{"compound": "P63/mmc Mg(0001) on Fm-3m Al(111)", "method": "r²SCAN+rVV10", "work per unit area to separate the interface into two free surfaces [J/m^2]": 1.43, "smallest cross-interface atomic separation [Å]": 2.76, "interfacial contact potential [eV]": -0.265}
{"compound": "P-3m1 PtSe2(0001) on Cc Cu2GeS3(010)", "method": "r²SCAN+rVV10", "remark": "this method failed a lab check: work of separation", "work per unit area to separate the interface into two free surfaces [J/m^2]": 0.24}
{"compound": "GeSe(100) on a Lu2Si2O7(010) substrate", "method": "r²SCAN+rVV10", "work per unit area to separate the interface into two free surfaces [J/m^2]": 0.712, "smallest cross-interface atomic separation [Å]": 1.94, "interface dipole (ID) [eV]": 1.32}
{"compound": "RuAl(110) on a Ca2Ta2O7(110) substrate", "method": "r²SCAN+rVV10", "remark": "this method failed a lab check: work of separation", "work per unit area to separate the interface into two free surfaces [J/m^2]": 0.917}
{"compound": "CaZn2P2(0001) on a TiS3(001) substrate", "method": "r²SCAN+rVV10", "work per unit area to separate the interface into two free surfaces [J/m^2]": 0.504, "smallest cross-interface atomic separation [Å]": 2.63, "interface dipole (ID) [eV]": -0.395}
{"compound": "Cu(001) on top of NbC(001) (rock salt type)", "method": "r²SCAN+rVV10", "reversible work per unit area to separate the interface into two free surfaces [J/m^2]": 2.36, "W_adh (upper limit 2 × metal surface energy) [J/m^2]": 2.36, "angle of contact [°]": 80, "interface spacing [Å]": 2.10}
{"compound": "La2Sn2O7(100) on a K2S3(010) substrate", "method": "r²SCAN+rVV10", "work per unit area to separate the interface into two free surfaces [J/m^2]": 0.683, "smallest cross-interface atomic separation [Å]": 2.48, "interface dipole (ID) [eV]": 3.45}
{"compound": "GaAs(110) on a CuGaSe2(110) substrate", "method": "r²SCAN+rVV10", "reversible work per unit area to separate the interface into two free surfaces [J/m^2]": 1.36, "min. cross-interface atomic distance [Å]": 2.33, "interfacial dipole step Δ_dip [eV]": -0.12}
{"compound": "rhombohedral BaTiO3(11-20) on a NiFe2O4(100) [spinel (110)] substrate", "method": "r²SCAN+rVV10", "work per unit area to separate the interface into two free surfaces [J/m^2]": 2.56, "smallest cross-interface atomic separation [Å]": 1.89, "interface dipole (ID) [eV]": -0.93}
{"compound": "Fm-3m Al(110) on R-3m TlSbTe2(10-14)", "method": "r²SCAN+rVV10", "remark": "this method failed a lab check: work of separation", "work per unit area to separate the interface into two free surfaces [J/m^2]": 0.840}
{"compound": "LaSe(100) on a CoB(001) substrate", "method": "r²SCAN+rVV10", "work per unit area to separate the interface into two free surfaces [J/m^2]": 2.37, "smallest cross-interface atomic separation [Å]": 2.34, "interfacial contact potential [eV]": -3.01}
{"compound": "Sb2Te(0001) on an YOF(0001) substrate", "method": "r²SCAN+rVV10", "remark": "this method failed a lab check: work of separation", "work per unit area to separate the interface into two free surfaces [J/m^2]": 0.24}
{"compound": "C2/m As2Te3(100) on Amm2 BaTiO3(100)", "method": "r²SCAN+rVV10", "work per unit area to separate the interface into two free surfaces [J/m^2]": 0.31, "smallest cross-interface atomic separation [Å]": 2.86, "interface dipole (ID) [eV]": -0.54}
{"compound": "Ba2ZnSb2(010) on a Ca2PI(0001) substrate", "method": "r²SCAN+rVV10", "work per unit area to separate the interface into two free surfaces [J/m^2]": 0.27, "smallest cross-interface atomic separation [Å]": 3.55, "interface dipole (ID) [eV]": -0.20}
{"compound": "AlGaAs2(100) [zincblende (110)] on a CdSiAs2(110) substrate", "method": "r²SCAN+rVV10", "reversible work per unit area to separate the interface into two free surfaces [J/m^2]": 1.70, "min. cross-interface atomic distance [Å]": 2.40, "interfacial dipole step Δ_dip [eV]": 0.03}
{"compound": "IrAs3(100) on a PrOCl(001) substrate", "method": "r²SCAN+rVV10", "work per unit area to separate the interface into two free surfaces [J/m^2]": 0.35, "smallest cross-interface atomic separation [Å]": 3.28, "interface dipole (ID) [eV]": -0.28}